Mn2FeO3 in P2
functional: self-consistent phonons (a learned potential corrected by r²SCAN+U, on DFT's structure as the potential relaxed it when warm)
vibrational entropy at 300 K by SCPH in a potential corrected to r2SCAN+U: 135.6 J/(mol K)
vibrational free energy at 300 K by SCPH in a potential corrected to r2SCAN+U: 19.1 meV per atom
volume at 300 K by SCPH in a potential corrected to r2SCAN+U: 10.88 Å³ per atom
anharmonicity σ at 300 K by SCPH in a potential corrected to r2SCAN+U: 0.31